DFT results

r2SCAN gives GaZn2Pd4Ti (P4/mmm, no. 123) a Bader volume averaged over Ti sites of 9.7 Å³, a Bader volume averaged over Pd sites of 17.6 Å³, a Bader volume averaged over Zn sites of 11.7 Å³ and a Bader volume averaged over Ga sites of 12.1 Å³.

r2SCAN gives Ga2CoNb6 (P-62m, no. 189) a Bader volume averaged over Nb sites of 16.4 Å³, a Bader volume averaged over Co sites of 15.8 Å³ and a Bader volume averaged over Ga sites of 17.9 Å³.

r2SCAN gives Ga2Sc6CO (P4/mmm, no. 123) a Bader volume averaged over Sc sites of 12.0 Å³, a Bader volume averaged over Ga sites of 34.9 Å³, a Bader volume averaged over C sites of 16.8 Å³ and a Bader volume averaged over O sites of 12.1 Å³.

r²SCAN+rVV10 predicts that C7H5CdN3S2 (P21/c, no. 14) has a Bader volume averaged over Cd sites of 15.7 Å³, a Bader volume averaged over C sites of 10.8 Å³, a Bader volume averaged over N sites of 18.3 Å³, a Bader volume averaged over H sites of 6.2 Å³ and a Bader volume averaged over S sites of 27.5 Å³.

r2SCAN gives PtSrP2 (P2/m, no. 10) a Bader volume averaged over Sr sites of 18.7 Å³, a Bader volume averaged over Pt sites of 24.9 Å³ and a Bader volume averaged over P sites of 21.7 Å³.

r²SCAN+rVV10 gives C21H40N8O11 (P1, no. 1) a Bader volume averaged over C sites of 6.9 Å³, a Bader volume averaged over H sites of 4.8 Å³, a Bader volume averaged over O sites of 17.9 Å³ and a Bader volume averaged over N sites of 14.3 Å³.

r2SCAN gives Bi2NbTi5 (P-4m2, no. 115) a Bader volume averaged over Ti sites of 14.2 Å³, a Bader volume averaged over Nb sites of 21.8 Å³ and a Bader volume averaged over Bi sites of 29.0 Å³.

r2SCAN gives ZnNi3Zr3 (Cmcm, no. 63) a Bader volume averaged over Zr sites of 15.1 Å³, a Bader volume averaged over Ni sites of 17.4 Å³ and a Bader volume averaged over Zn sites of 15.3 Å³.